YPd2Ge2 (I4/mmm)
functional: r2SCAN
volume of the conventional unit cell: 181.9 Å³
number of atoms in the cell: 10
volume per atom: 18.19 Å³

Cs4MgNi3F12 (R-3m)
functional: PBE+U
unit cell volume (hexagonal axes): 979.8 Å³
number of atoms in the cell: 60

Ta2Co2GeSi (P-4m2)
functional: r2SCAN
volume of the conventional unit cell: 89.10 Å³
number of formula units Z: 1

CaPt2GaSn (P4/nmm)
functional: SCAN
unit cell volume (10 atoms): 199.5 Å³

RbBe3H7 (C2)
functional: r2SCAN
unit cell volume: 235.4 Å³
number of formula units Z: 2
volume per atom: 10.70 Å³

orthorhombic SiSe2 (Ibam)
functional: rev-vdW-DF2
unit-cell volume (Z = 4): 332.6 Å³

ZrTiSi4 (P-1)
functional: r2SCAN
unit cell volume: 187.1 Å³
number of atoms in the cell: 12

CoNiCu2 (Pmm2)
functional: PBE
unit cell volume (8 atoms): 91.20 Å³
volume per atom: 11.40 Å³